First-principles data

Formula & Symmetry & System & Functional & Remark & Electron effective mass [m_0] \\
\hline
CsCuTc2O8 & P-3 & - & r²SCAN & - & 2.70 \\
weberite-type GaNiAg$_{2}$F$_{7}$ & - & - & r²SCAN+U & - & 0.52 \\
C12H21NO & P-1 & - & r²SCAN+rVV10 & - & 3.60 \\
rhombohedral La$_{2}$H$_{4}$Se & #166 & - & r²SCAN & - & 1.10 \\
AuRhO2 & P63/mmc & - & r²SCAN & - & 0.57 \\
monoclinic barium uranium plutonium oxide (Ba$_{3}$U$_{2}$PuO$_{9}$) & #8 & - & r²SCAN+U & - & 1.90 \\
orthorhombic LaInO3 & Pnma & - & r²SCAN & - & 0.48 \\
monoclinic ZrNaAsO$_{5}$ & #15 & - & r²SCAN+rVV10 & - & 0.56 \\
tetragonal Mg$_{4}$CsP$_{2}$As & #123 & - & GGA-PBEsol & - & 0.34 \\
monoclinic lithium lanthanum bismuth selenide (Li$_{2}$LaBiSe$_{4}$) & #10 & - & r²SCAN+rVV10 & - & 0.37 \\
tetragonal lithium lutetium chloride (LiLuCl$_{4}$) & #88 & +2.4% biaxial strain in the (100) plane & r²SCAN & doubtful & 2.93 \\
tetragonal K$_{2}$CsAsO$_{4}$ & #121 & -0.5% uniaxial strain along [110] & GGA-PBEsol & - & 0.43 \\